Computed values

CuBe2GaSe4 (I-42m)
functional: r²SCAN shifted to the HSE06 gap
lowest photon energy with direct absorption coefficient α$_{dir}$ ≥ 1 μm⁻¹: 2.86 eV
calculated absorption onset relative to the band gap: 0.08 eV
lowest photon energy with direct absorption coefficient α$_{dir}$ ≥ 10 μm⁻¹: 3.41 eV
absorption coefficient at 589 nm from direct transitions: 0.00 per μm
ideal solar cell efficiency for a 0.5 μm thick absorber with direct absorption only: 5.9 %

KPrGeS$_{4}$ (P2$_{1}$, no. 4)
functional: r²SCAN+rVV10 shifted to the HSE06 gap
remark: 4f levels left out
lowest photon energy with direct absorption coefficient α$_{dir}$ ≥ 1 μm⁻¹: 3.65 eV
calculated absorption onset relative to the band gap: 0.35 eV
lowest photon energy with direct absorption coefficient α$_{dir}$ ≥ 10 μm⁻¹: 4.16 eV
absorption coefficient at 589 nm from direct transitions: 0.00 per μm
ideal solar cell efficiency for a 0.5 μm thick absorber with direct absorption only: 0.9 %

TlAcNb$_{2}$O$_{7}$ (P4/mmm, no. 123)
functional: r²SCAN shifted to the HSE06 gap
lowest photon energy with direct absorption coefficient α$_{dir}$ ≥ 1 μm⁻¹: 4.37 eV
calculated absorption onset relative to the band gap: 1.27 eV
lowest photon energy with direct absorption coefficient α$_{dir}$ ≥ 10 μm⁻¹: 5.12 eV
absorption coefficient at 589 nm from direct transitions: 0.00 per μm
ideal solar cell efficiency for a 0.5 μm thick absorber with direct absorption only: 0.4 %

tetragonal perovskite CsSrCl$_{3}$
functional: r²SCAN+rVV10 shifted to the HSE06 gap
lowest photon energy with direct absorption coefficient α$_{dir}$ ≥ 1 μm⁻¹: 6.73 eV
calculated absorption onset relative to the band gap: 0.10 eV
lowest photon energy with direct absorption coefficient α$_{dir}$ ≥ 10 μm⁻¹: 7.46 eV
absorption coefficient at 589 nm from direct transitions: 0.00 per μm
ideal solar cell efficiency for a 0.5 μm thick absorber with direct absorption only: 0.0 %